DFT results

| compound | space group | case | theory | result | experiment |
|---|---|---|---|---|---|
| C1b SnPtMn | - | - | r2SCAN | energy above the hull (EAH) 0.0 meV atom⁻¹; atomization energy per atom 4.61 eV per atom; electronic density of states at the Fermi level N(EF) 0.56 per eV per atom; Sommerfeld parameter γ from the bare DOS at EF 3.96 mJ/(mol K²); density ρ 10.25 g/cm^3; E_form (SOC) -0.538 eV per atom | - |
| ScMoO2 | R-3m | - | PBEsol+DMFT | γel 6.048 mJ/(mol K²) | - |
| Mn5VTi4 | #123 | - | r2SCAN | energy above the hull (EAH) 1 meV atom⁻¹; atomization energy per atom 4.10 eV per atom; electronic density of states at the Fermi level N(EF) 0.75 per eV per atom; Sommerfeld parameter γ from the bare DOS at EF 17.7 mJ/(mol K²); density ρ 6.27 g/cm^3 | - |
| RuWSi2 | #187 | - | PBEsol+DMFT | γel 5.000 mJ/(mol K²) | - |
| Y2VNi9 | P4/mmm | - | r2SCAN | energy above the hull (EAH) 136 meV atom⁻¹; atomization energy per atom 4.74 eV per atom; electronic density of states at the Fermi level N(EF) 0.32 per eV per atom; Sommerfeld parameter γ from the bare DOS at EF 9.1 mJ/(mol K²); density ρ 8.13 g/cm^3 | - |
| L12 AlCu3 | #221 | - | PBEsol | wavenumber of the lowest-lying optical phonon at the Brillouin zone centre (negative if imaginary) 166.3 cm-1; linear CTE α_avg (300 K) 14.42 ppm/°C; macroscopic Grüneisen parameter at 300 K 2.069; heat capacity at constant pressure (300 K) 95.76 J/(mol K); absolute entropy at 298.15 K 120.44 J/(mol K) | AlCu3 (phase not stated): heat capacity 96.4 J/(mol K) (298 K) |
| Lu2FeC4 | Ibam | - | r2SCAN | energy above the hull (EAH) 5 meV atom⁻¹; atomization energy per atom 6.60 eV per atom; electronic density of states at the Fermi level N(EF) 0.018 per eV per atom; Sommerfeld parameter γ from the bare DOS at EF 0.28 mJ/(mol K²); density ρ 8.96 g/cm^3 | - |
| In2CuMg | #99 | - | r2SCAN | energy above the hull (EAH) 116 meV atom⁻¹; atomization energy per atom 2.60 eV per atom; electronic density of states at the Fermi level N(EF) 0.41 per eV per atom; Sommerfeld parameter γ from the bare DOS at EF 3.92 mJ/(mol K²); density ρ 6.49 g/cm^3 | - |
| double perovskite MoMnBa2O6 | #225 | - | r²SCAN+U | isochoric molar heat capacity at 50 K 47 J/(mol K); isochoric molar heat capacity at 100 K 108 J/(mol K); isochoric molar heat capacity at 200 K 175 J/(mol K); isochoric molar heat capacity at 298 K 206 J/(mol K); isochoric molar heat capacity at 600 K 236 J/(mol K); isochoric molar heat capacity at 1000 K 244 J/(mol K) | - |
| Ag4CuPd | #12 | - | r2SCAN | energy above the hull (EAH) 64 meV atom⁻¹; atomization energy per atom 3.24 eV per atom; electronic density of states at the Fermi level N(EF) 0.28 per eV per atom; Sommerfeld parameter γ from the bare DOS at EF 3.96 mJ/(mol K²); density ρ 10.45 g/cm^3 | - |
| Ca3Ge3Mo2O12 | #230 | - | r²SCAN+U | lattice vibrational entropy at 50 K 14 J/(mol K); lattice vibrational entropy at 100 K 74 J/(mol K); lattice vibrational entropy at 200 K 226 J/(mol K); lattice vibrational entropy at 298 K 360 J/(mol K); lattice vibrational entropy at 600 K 656 J/(mol K); lattice vibrational entropy at 1000 K 898 J/(mol K) | - |
| Fe3Pd6Au | P21/m | - | r2SCAN | energy above the hull (EAH) 40 meV atom⁻¹; atomization energy per atom 4.32 eV per atom; electronic density of states at the Fermi level N(EF) 0.52 per eV per atom; Sommerfeld parameter γ from the bare DOS at EF 12.2 mJ/(mol K²); density ρ 11.36 g/cm^3; E_form (SOC) -0.120 eV per atom | - |
| InIrFeHf | #216 | - | r2SCAN | energy above the hull (EAH) 135 meV atom⁻¹; atomization energy per atom 5.55 eV per atom; electronic density of states at the Fermi level N(EF) 0.43 per eV per atom; Sommerfeld parameter γ from the bare DOS at EF 4.08 mJ/(mol K²); density ρ 13.58 g/cm^3; E_form (SOC) -0.414 eV per atom | - |
| TaTiBa2O6 | #225 | - | r2SCAN | wavenumber of the lowest-lying optical phonon at the Brillouin zone centre (negative if imaginary) 127.3 cm-1; linear CTE α_avg (300 K) 7.868 ppm/°C; macroscopic Grüneisen parameter at 300 K 1.665; heat capacity at constant pressure (300 K) 206.6 J/(mol K); absolute entropy at 298.15 K 215.2 J/(mol K) | - |
| Tm3Sb | #86 | - | r²SCAN+rVV10 | electronic density of states at the Fermi level N(EF) 0.78 per eV per atom; Sommerfeld parameter γ from the bare DOS at EF 7.32 mJ/(mol K²); density ρ 9.41 g/cm^3; M_tot (excl. 4f) 0.69 μB per formula unit; E_form (SOC) -0.688 eV per atom | - |
| ordered Mg0.4Zn0.6Se0.2S0.8 | #36 | - | first-order quasi-harmonic phonons in HSE06 (with r²SCAN's k-mesh correction) | coefficient of linear thermal expansion αL at 300 K, averaged over directions (HSE06 hybrid functional) 6.7 ppm/°C; linear expansion coefficient α averaged over 300–1000 K with the HSE06 hybrid functional 7.6 ppm/°C; Grüneisen γ (300 K, HSE06) 0.75; (∂P/∂T)_V at 300 K (HSE06) 1.29 MPa/K; KR (300 K, HSE06) 63.7 GPa; Cp(300 K) from HSE06 45.4 J/(mol K) | - |
| Co2NbZr2 | #71 | - | PBEsol+DMFT | γel 10.810 mJ/(mol K²) | - |
| GaCu3Ac4O12 | #229 | - | r2SCAN | energy above the hull (EAH) 20 meV atom⁻¹; atomization energy per atom 5.56 eV per atom; electronic density of states at the Fermi level N(EF) 0.09 per eV per atom; Sommerfeld parameter γ from the bare DOS at EF 4.2 mJ/(mol K²); density ρ 9.34 g/cm^3; E_form (SOC) -2.423 eV per atom | - |
| FeMnTa2(110) surface | #225 | d_slab = 4.3 Å | PBEsol+DMFT | γel 21.380 mJ/(mol K²) | - |
| Rh7Hf4Si6 | #229 | - | r2SCAN | energy above the hull (EAH) 0.0 meV atom⁻¹; atomization energy per atom 6.43 eV per atom; electronic density of states at the Fermi level N(EF) 0.31 per eV per atom; Sommerfeld parameter γ from the bare DOS at EF 12.4 mJ/(mol K²); density ρ 10.41 g/cm^3; E_form (SOC) -1.047 eV per atom | - |
| GaV4GeN2 | #187 | - | r2SCAN | energy above the hull (EAH) 45 meV atom⁻¹; atomization energy per atom 5.20 eV per atom; electronic density of states at the Fermi level N(EF) 0.51 per eV per atom; Sommerfeld parameter γ from the bare DOS at EF 9.52 mJ/(mol K²); density ρ 6.57 g/cm^3 | - |
| In3Ru2Ce3 | #12 | - | r2SCAN | energy above the hull (EAH) 1 meV atom⁻¹; atomization energy per atom 4.58 eV per atom; electronic density of states at the Fermi level N(EF) 0.68 per eV per atom; Sommerfeld parameter γ from the bare DOS at EF 12.72 mJ/(mol K²); density ρ 8.14 g/cm^3 | - |
| chalcopyrite AlAgS2 | #122 | - | r2SCAN | linear CTE α_avg (300 K) 6.195 ppm/°C; macroscopic Grüneisen parameter at 300 K 0.766; heat capacity at constant pressure (300 K) 87.88 J/(mol K); absolute entropy at 298.15 K 124.84 J/(mol K) | - |
| Al3Co4Ge | #47 | - | PBEsol+DMFT | γel 31.368 mJ/(mol K²) | - |